We ran r2SCAN+rVV10 on HAsTeO5 [P2_1/c] and found that its E_form is -1.19 eV per atom.
When half-Heusler zirconium nickel tin [F-43m] is calculated with BLYP, the polycrystalline shear modulus G is 63.5 GPa, the polycrystalline elastic modulus E is 159 GPa, the isotropic transverse contraction ratio is 0.254, the elastic stiffness coefficient c11 is 201 GPa, the elastic stiffness coefficient c12 is 61.2 GPa and the elastic stiffness coefficient c13 is 61.2 GPa. In the lab, it shows a shear modulus of 85 GPa (half-Heusler, isotropic polycrystal, printed as c44, RUS), a Young's modulus of 241.1 GPa (half-Heusler, polycrystal, nanoindentation) and a Poisson's ratio of 0.249 (half-Heusler, polycrystal, RUS).
We ran DFT-r2SCAN on Sc5Rh2 [C2/c] and found that its elastic constant C44 is 32.9 GPa, its elastic constant C55 is 34.3 GPa, its elastic constant C66 is 15.2 GPa, its elastic constant C15 is 0.9 GPa, its elastic constant C25 is -2.6 GPa and its elastic constant C35 is 3.5 GPa.
We ran DFT-PBEsol on nickel carbide [P6_322] (under biaxial strain of +0.75% in the (10-10) plane) and found that its mean atomic volume is 9.5 Å3/atom.
When HfZrSn2S8 [C2/m] is calculated with DFT-PBEsol, the lowest zone-center optical phonon frequency (negative if imaginary) is 15.04 cm-1, the mean κ_lat (T = 300 K) is 1.380 W/(m K) and the κl,avg (300 K, no isotope scattering) is 1.385 W/(m K).
When BaYMn2O5 [P4/nmm] is calculated with r2SCAN+U, the DOS at the Fermi level is 0.070 per eV per atom.
When ZrReSi [P-62m] is calculated with DFT-r2SCAN, the real permittivity ε′ at 633 nm is 25 and the imaginary part of the dielectric function at 633 nm is 21.
When MgCu2SnS4 [P-42m] is calculated with DFT (LDA) (remark: doubtful), the average electron effective mass is 0.28 m_e.
When Ba2LaNbO6 [C2/m] (+2% [100] uniaxial strain) is calculated with TASK, the theoretical Eg^dir is 4.338 eV.
When Sn2(SO4)3 [P-1] is calculated with r2SCAN shifted to the HSE06 gap, the static refractive index n(0) is 1.72, the optical permittivity ε_opt is 2.97, the n at 589 nm is 1.75, the long-wavelength Δn is 0.031, the birefringence value (Δn) at λ = 589 nm is 0.035 and the Abbe number is 41.
We ran DFT-r2SCAN on HfPd6Cu5 [Cmmm] and found that its Hf-5d N(EF) per eV per Hf atom is 0.42, its Pd-4d N(EF) per eV per Pd atom is 0.17 and its Cu-3d N(EF) per eV per Cu atom is 0.14.
When Pr incorporated on the La sublattice (PrLa) in Ruddlesden–Popper BaLa2In2O7 (growth conditions most conducive to defect formation) is calculated with r2SCAN with HSE06 band edges, the formation energy with the Fermi level at midgap is -0.03 eV.
When FrMnCl3 [P6_3/mmc] is calculated with r2SCAN+U+rVV10, the Vzz at the Cl nucleus is -5.61 ×10²¹ V/m², the asymmetry parameter of the electric field gradient at Cl is 0.46, the magnitude of the Cl quadrupole coupling constant is 11.1 MHz and the highest Cl NQR frequency is 5.73 MHz.
When ScPdPtGa [F-43m] is calculated with DFT-r2SCAN, the unscreened Drude ħω_p is 5.95 eV, the lowest plasmon frequency is 13.14 eV, the localized surface plasmon resonance quality factor −ε1/ε2 at 633 nm is 0.76, the solar energy absorption of an opaque layer is 38 %, the luminous transmittance of a 10 nm thick film is 50 % and the mean interband ε″ (800–2500 nm) is 32.
When Cu2SiTe3 [Fdd2] is calculated with r2SCAN with spin–orbit coupling, the spin splitting ΔEVB is 0.00 meV, the valence-band spin-splitting coefficient α is 0.32 eV Å, the spin splitting of the conduction band is 39 meV and the conduction-band spin-splitting coefficient α is 0.76 eV Å.
We ran r2SCAN+rVV10 on Tl4SnTe3 [I4/mcm] and found that its E_form is -0.33 eV per atom.